| formula | symmetry | system | theory | remark | result |
|---|---|---|---|---|---|
| Ca2HfTaO6 | P21/c | - | r2SCAN | - | volume 12.4 Å³/atom |
| Rh2AuGe4 | R-3m | - | r2SCAN | - | interband ε2 (0.5 eV) 66; interband ε2 (0.75 eV) 43; interband ε2 (1 eV) 29; interband ε2 (1.25 eV) 28; interband ε2 (1.5 eV) 21; interband ε2 (2 eV) 15 |
| TmHfN2 | I41/amd | - | r2SCAN | - | density 12.53 g/cm³; energy above competing phases 38 meV/atom; states at Fermi level 0.22 per eV per atom |
| rhombohedral NiSn(BO3)2 | R-3 | - | r²SCAN+U | - | mean Bader charge (Ni) 1.42 e; mean Bader charge (Sn) 2.65 e; mean Bader charge (B) 2.42 e; mean Bader charge (O) -1.49 e |
| rhombohedral BaAg9In2 | R-3m | - | r2SCAN | - | interband ε2 (3 eV) 5.5; interband ε2 (5 eV) 3.4 |
| monoclinic Ca2(O2)F2 | C2/m | - | HSE06 | - | calculated least direct gap 6.29 eV; calculated band gap with spin-orbit coupling 5.81 eV |
| tetragonal SrAc2H4S2 | I4/mmm | temperature: 300 K | r2SCAN | - | frequency below which heat is carried in 100 nm grains (50%) 71 cm-1; frequency below which heat is carried in 100 nm grains (90%) 126 cm-1 |
| orthorhombic Mg3Nb2O8(001) | Cmce | outermost layer half a plane of Mg2O2, subsurface O, Nb, MgO4, Nb, O and Mg2O2, from the bulk band edges | r2SCAN | - | surface electron affinity 1.76 eV |
| orthorhombic Si2N2O | Cmc21 | F_{O}–V_{O} complex | PBE0 | - | binding energy (positive if they attract) (F_O(+1) + v_O(+2) → F_O–v_O(+3)) -0.90 eV; binding energy (positive if they attract) (F_O(+1) + v_O(0) → F_O–v_O(+1)) 0.02 eV; binding energy (positive if they attract) (F_O(-1) + v_O(0) → F_O–v_O(-1)) 0.11 eV; binding energy (positive if they attract) (F_O(-1) + v_O(-1) → F_O–v_O(-2)) -0.15 eV |
| gamma-TaON | - | V_{O}, most favourable growth environment for this defect, position 4i, (x, y, z) = (0.14, 0, 0.51) | r²SCAN with HSE06 band edges | - | formation energy with Fermi level at valence band top (charge +2) -3.39 eV |
| amorphous Nb0.7Si0.22Ta0.08O2.39 | - | - | r²SCAN+rVV10 | a learned potential made the glass | density 4.126 g/cm³; Young's modulus 73.955 GPa; mean coordination of the cations 5.164; mean bond length 1.893 Å; formation energy -2.878 eV/atom |
| AlRhSe3 | Pnma | - | r2SCAN | - | r2SCAN gap without the coupling 1.37 eV |